{"compound": "antiperovskite La₃AlN", "system": "fixed La₃InN cell", "method": "GGA-PBEsol", "incompressibility [GPa]": 66}
{"compound": "face-centered cubic Ru", "method": "GGA-PBEsol", "incompressibility [GPa]": 344, "experiment": "Ru (P63/mmc): bulk modulus = 320 GPa"}
{"compound": "half-Heusler HfPtGe", "space_group": "F-43m", "method": "GGA-PBEsol", "incompressibility [GPa]": 166}
{"compound": "BaPbF₄", "space_group": "P4/mmm, no. 123", "method": "PET-OMAD-S (machine-learned potential)", "incompressibility [GPa]": 63}